Calculated properties

- zinc scandium sulfide ZnSc6S5 [C2/m, monoclinic]: r2SCAN stiffness matrix element C46 21.5 GPa
- lanthanum aluminum germanide La2Al3Ge [P-6m2, hexagonal]: r2SCAN lightness (L*) 78, CIELAB a* (+ red, − green) -3, CIE b* 6, C*_ab 7
- strontium indium sulfide Sr2InS4 [P-1, triclinic]: r2SCAN+rVV10 convex hull distance ΔE_hull 34 meV/atom, E_coh 4.37 eV per atom, ρ_calc 3.95 g/cm3
- P4/mmm FePd(001) on a Pnma CaSnO3(100) substrate: r2SCAN+rVV10 minimum interfacial distance 1.92 Å, interface dipole Δ 0.380 eV
- Ca-Mg-Zn compound Ca2MgZn2 [Immm, orthorhombic]: r2SCAN R at λ = 450 nm 64 %, R at λ = 550 nm 77 %, R at λ = 633 nm 79 %, R at λ = 650 nm 80 %
- Ge3Si2 [Imm2]: PET-OMAD-S (machine-learned potential) (remark: without LO-TO splitting) ω_max(Γ) 466 cm⁻¹
- francium potassium thulium chloride Fr2KTmCl6 [Fm-3m, cubic]: r2SCAN+rVV10 ΔE(VB1–VB2) 0.00 eV
- Ag3PSe4 [Pmn21, orthorhombic], +1.6% equibiaxial strain in (100), other strain components zero: r2SCAN average nearest-neighbor distance ⟨d_NN⟩ 2.386 Å, shortest Ag–X distance (X in the first shell) 2.628 Å, distance from Ag to its farthest first-shell neighbor 3.278 Å